Calculated properties

[PBE+D3(BJ)] InB3N4 (space group Imm2): cell volume V = 182.5 Å³, number of atoms in the cell = 16
[DFT-PBEsol] Al-Co compound Al3Co (space group Pm-3m): cell volume V = 53.19 Å³, number of atoms in the cell = 4, volume per atom = 13.30 Å³
[r2SCAN+U] Ti2Ge2O5 (space group C2/m): unit cell volume (36 atoms) = 562.3 Å³
[r2SCAN+rVV10] beta-calcium nitride: volume of the conventional unit cell (hexagonal axes) = 538.2 Å³, number of formula units Z = 6, volume per atom = 17.94 Å³